{"formula": "YInS2", "sg": "R-3m", "xc": "optB86b-vdW", "V/N [Å3/atom]": 25.2}
{"formula": "Li6BaZn2", "sg": "R-3m", "xc": "r2SCAN meta-GGA", "V/N [Å3/atom]": 23.0}